Calculated properties

Compound  Symmetry  System  Theory  Median mean free path of heat carriers [nm]  Median heat-carrier speed [km/s]  Median phonon lifetime (heat-carrying modes) [ps]
GeP<sub>2</sub>S<sub>6</sub>  No. 146  at a temperature of 300 K  r2SCAN+rVV10  76  3.2  21
ZnNiMnF6  P-31c  at 300 K  r2SCAN+U  27  2.6  8.8
inverse spinel nickel aluminate  No. 91  at a temperature of 600 K  r2SCAN+U  82  5.1  12
europium orthovanadate (EuVO<sub>4</sub>)  No. 88  at a temperature of 300 K  r²SCAN  34  2.9  10
Ba<sub>4</sub>Cu<sub>3</sub>SnO<sub>9</sub>  No. 223  at a temperature of 600 K  r²SCAN  11  2.7  3.2
patrónite (vanadium tetrasulfide)  -  at a temperature of 600 K  r2SCAN+rVV10  17  3.4  4.9
BaMg<sub>2</sub>S<sub>3</sub>  No. 71  at a temperature of 300 K  r²SCAN  7.6  2.7  3.8
strontium gallium tantalate (Sr<sub>2</sub>GaTaO<sub>6</sub>)  No. 12  at a temperature of 300 K  r²SCAN  3.9  2.9  1.8